Computed values

LDA run on SiC (P-6m2) finished: conventional cell volume = 52.51 Å³, number of formula units Z = 2
LDA run on tetragonal Cs₂Ca₂PAs (P4mm, #99) finished: conventional cell volume = 198.7 Å³, number of formula units Z = 1, volume per atom = 33.12 Å³
PBEsol run on tetragonal BiTeO (I4/mmm, #139) finished: conventional cell volume = 279.1 Å³, number of atoms in the cell = 12, volume per atom = 23.26 Å³
HSE06 run on rhombohedral Ir₂CoAl₄ (R-3m, #166) finished: conventional cell volume (hexagonal axes) = 297.9 Å³, number of formula units Z = 3, volume per atom = 14.18 Å³
PBEsol run on Sc2NiPtPd2ZnCd (I212121) finished: conventional cell volume = 496.7 Å³, number of atoms in the cell = 32
PBE run on LaRhBi (F-43m) finished: conventional cell volume = 327.2 Å³, number of formula units Z = 4
r2SCAN run on cubic Ni₆BSn₂ (Fm-3m, #225) finished: conventional cell volume (36 atoms) = 430.4 Å³
PET-OMat-S (machine-learned potential) run on tetragonal Ti₂WIn (P4/mmm, #123) finished: conventional cell volume (Z = 1) = 70.92 Å³, volume per atom = 17.73 Å³
r2SCAN+rVV10 run on AgTaO3 (Cmcm) finished: conventional cell volume = 337.8 Å³, number of formula units Z = 4
PET-OMat-S (machine-learned potential) run on diamond cubic elemental silicon (Fd-3m, #227) finished: conventional cell volume (8 atoms) = 163.4 Å³
SevenNet-0 (machine-learned potential) run on tetragonal CuMn₂InTe₄ (I-42m, #121) finished: conventional cell volume (Z = 2) = 504.4 Å³
r2SCAN+rVV10 run on Rb2CuAuBr6 (I4/mmm) finished: conventional cell volume (Z = 2) = 603.0 Å³
rVV10 run on trigonal germanium(II) selenide (P3m1, #156) (remark: doubtful: it relaxed to a cell whose proportions differ from the given one's by over 8%) finished: conventional cell volume (2 atoms) = 54.18 Å³, volume per atom = 27.09 Å³
HSE06 run on monoclinic CuAlTeS (Cc, #9) finished: conventional cell volume = 364.3 Å³, number of atoms in the cell = 16
HISS run on Cd4SSe3 (Pm) finished: conventional cell volume = 220.8 Å³, number of formula units Z = 1, volume per atom = 27.61 Å³
r2SCAN run on orthorhombic Hf₃NiP (Cmcm, #63) finished: conventional cell volume (Z = 4) = 369.9 Å³
PBEsol run on hexagonal MoNb₄N₅ (P-6m2, #187) finished: conventional cell volume (10 atoms) = 105.1 Å³
r2SCAN+rVV10 run on monoclinic KLaGeSe₄ (P2₁, #4) finished: conventional cell volume (14 atoms) = 412.0 Å³, volume per atom = 29.43 Å³
PBEsol run on trigonal InGaAsSb (P3m1, #156) finished: conventional cell volume = 113.6 Å³, number of atoms in the cell = 4, volume per atom = 28.39 Å³
PBEsol run on rhombohedral CdHgZn₂O₄ (R3m, #160) finished: conventional cell volume (hexagonal axes) = 335.3 Å³, number of atoms in the cell = 24, volume per atom = 13.97 Å³
r2SCAN run on orthorhombic La₃NiSn₇ (Amm2, #38) finished: conventional cell volume = 589.2 Å³, number of atoms in the cell = 22, volume per atom = 26.78 Å³
SevenNet-0 (machine-learned potential) run on MgMnSi (P4/nmm) (remark: doubtful: it relaxed to a cell whose proportions differ from the given one's by over 8%) finished: conventional cell volume = 92.27 Å³, number of atoms in the cell = 6
SevenNet-0 (machine-learned potential) run on rhombohedral Hf₂ZrNbO₈ (R3m, #160) finished: conventional cell volume (hexagonal axes, Z = 3) = 393.5 Å³, volume per atom = 10.93 Å³
PBEsol run on monoclinic MgZn₄O₅ (Cm, #8) finished: conventional cell volume = 236.9 Å³, number of formula units Z = 2